DFT (LDA) run on MgSn2S2Se in No. 71 finished: unit cell volume (12 atoms) = 266.3 Å³
DFT-r2SCAN run on Ti3VIn2N2 in No. 156 finished: unit cell volume (Z = 1) = 112.2 Å³, volume per atom = 14.03 Å³